Computed values

Crystal; Space group; Theory; Remark; Result
SrZr4N6; Cmcm; r2SCAN meta-GGA; -; "E_hull 0.0 meV per atom; E_coh per atom 6.60 eV atom⁻¹; mass per unit volume 6.03 g/cc"
Na3CrRh2Se6; C2/m; r2SCAN meta-GGA; -; electron effective mass m* 0.56 m_e
Ti₂Co₄GaGe; R-3m, No. 166; r2SCAN meta-GGA; -; "worst-axis ρ_0λ 23.7 ×10⁻¹⁶ Ω m²; degree of transport spin polarisation 100 %"
Ba₂Ag₃Ge; Pmm2, No. 25; r2SCAN meta-GGA; -; "CIELAB lightness L* 77; redness (a*) -5; colour coordinate b* 5; chroma in the CIE L*a*b* colour space 7"
In₅Te₃; Cmcm, No. 63; r²SCAN+rVV10; -; occupied Te 5p band center relative to the Fermi level -2.67 eV
La₂Si₂O₇ (011) (P2₁/c)/AlGaAs₂ (112) (P-4m2) [zincblende (110)] stack; -; r²SCAN+rVV10; -; "work of separation per unit area 0.822 J/m2; shortest interfacial contact distance 1.80 angstrom; interfacial dipole energy -1.16 eV"
(11-21) ReB surface; P-6m2, No. 187; r2SCAN meta-GGA; -; work function 4.22 eV
Rb2TeS2; Cmc21; DFT-LDA; doubtful: it includes the strain energy of another functional's geometry; formation energy per atom -0.89 eV atom⁻¹
CdSe (110) (F-43m)/CuGaTe₂ (110) (I-42d) interface; -; r²SCAN+rVV10; -; valence band offset ΔE_v (positive if lower in CuGaTe₂) -1.25 eV
Sc₂Ni₂Si; Immm, No. 71; r2SCAN meta-GGA; -; bulk elastic modulus 130 GPa
BaCuP; P-6m2, No. 187; r2SCAN meta-GGA; -; bulk elastic modulus 64 GPa
Rb₂AuF; R-3m, No. 166; WC; -; formation energy per atom -1.32 eV atom⁻¹